Computed values

Formula, Symmetry, Functional, Result
FeRh3Ga2, "P-3m1, #164", r2SCAN, ρλ figure of merit along the worst transport axis 19.3 ×10⁻¹⁶ Ω m²; spin polarization of the current 64 %
Y6SbTe5, "C2/m, #12", r2SCAN+rVV10, ρλ figure of merit along the worst transport axis 18.7 ×10⁻¹⁶ Ω m²
TaPdAl2, "P4/mmm, #123", r2SCAN, ρλ figure of merit along the worst transport axis 15.8 ×10⁻¹⁶ Ω m²
NbRh5Zn2, I4/mmm, r2SCAN, ρλ figure of merit along the worst transport axis 14.2 ×10⁻¹⁶ Ω m²
MgCo6P4, "P-6m2, #187", r2SCAN, ρλ figure of merit along the worst transport axis 33.7 ×10⁻¹⁶ Ω m²; spin polarization of the current 67 %
diiron silicide (Fe2Si), "P4/mmm, #123", r2SCAN, ρλ figure of merit along the worst transport axis 19.9 ×10⁻¹⁶ Ω m²; spin polarization of the current 9 %
Fe3Ni3Si2, "Pmmm, #47", r2SCAN, ρλ figure of merit along the worst transport axis 33.1 ×10⁻¹⁶ Ω m²
WPd2Au, "R-3m, #166", r2SCAN, ρλ figure of merit along the worst transport axis 13.6 ×10⁻¹⁶ Ω m²
CuAmOS, "P4/nmm, #129", r2SCAN, ρλ figure of merit along the worst transport axis 115 ×10⁻¹⁶ Ω m²; spin polarization of the current 100 %